When the 155Gd Mössbauer resonance in BGdNi₄ (space group P6/mmm, hexagonal) is calculated with r2SCAN, the ⟨δ⟩ relative to the SmPd₃ source is 0.20 mm/s.